First-principles data

Compound & Symmetry & Method & Result \\
\hline
BC8 Sn & - & PET-OMAD-S (machine-learned potential) & unit-cell volume 501.0 Å³; number of atoms in the cell 16 \\
Ca$_{6}$Fe$_{7}$V$_{3}$O$_{24}$ & I$\bar{4}$3d & r2SCAN+U & volume of the conventional unit cell (Z = 4) 1936 Å³ \\
TiYSc2O6 & R32 & PBE & cell volume V (hexagonal axes, Z = 3) 374.6 Å³ \\
Nb$_{6}$Si & P6$_{3}$/mmc & r²SCAN & cell volume 245.8 Å³; number of atoms in the cell 14 \\
SiC & Pm$\bar{3}$n & r2SCAN+rVV10 & cell volume 150.2 Å³; number of atoms in the cell 12; volume per atom 12.52 Å³ \\
Ta$_{2}$NbCN$_{2}$ & Amm2 & PBE & conventional cell volume (12 atoms) 141.2 Å³ \\
Ca$_{2}$RhN$_{2}$ & C2/m & r²SCAN & unit cell volume (20 atoms) 315.2 Å³; volume per atom 15.76 Å³ \\
Cu$_{4}$Sb & I4/m & SOGGA & cell volume (10 atoms) 133.7 Å³ \\
Co$_{2}$RhAl$_{4}$ & R$\bar{3}$m & PBEsol & unit cell volume (hexagonal axes, Z = 3) 278.1 Å³ \\
CaZnO$_{2}$ & P4/mmm & r2SCAN+rVV10 & unit-cell volume (4 atoms) 48.40 Å³ \\
MgCN$_{2}$ & R$\bar{3}$m & PET-MAD-S 1.6 (machine-learned potential) & volume of the conventional unit cell (hexagonal axes, Z = 3) 130.6 Å³; volume per atom 10.89 Å³ \\
RuIr$_{3}$ & Pm$\bar{3}$m & r²SCAN & conventional cell volume 56.06 Å³; number of atoms in the cell 4 \\
MgCu2GeSe4 & I-42m & r²SCAN & unit cell volume 361.8 Å³; number of formula units Z 2; volume per atom 22.61 Å³ \\
BaCuSeF & P4/nmm & SG4 & cell volume V 156.8 Å³; number of formula units Z 2 \\
TaIr$_{2}$In & I4/mmm & HSE06 & unit cell volume 128.6 Å³; number of formula units Z 2; volume per atom 16.08 Å³ \\
mullite-type Bi$_{2}$Al$_{4}$O$_{9}$ & - & r²SCAN & unit-cell volume 358.2 Å³; number of atoms in the cell 30; volume per atom 11.94 Å³ \\